According to r2SCAN+D4, In2GaAlAs4 (space group Pmm2) has a volume of the unit cell of 201.9 Å³ and a number of atoms in the cell of 8.
At the DFT-r2SCAN level, AgAlSnO4 (space group I-4) shows a cell volume V (42 atoms) of 665.5 Å³.
According to DFT-PBEsol, TaRuCu2 (space group I4/mmm) has a unit-cell volume of 106.8 Å³, a number of formula units Z of 2 and a volume per atom of 13.35 Å³.
According to DFT-r2SCAN, RaBa2HfO5 (space group P4mm) has a cell volume V of 164.9 Å³, a number of formula units Z of 1 and a volume per atom of 18.32 Å³.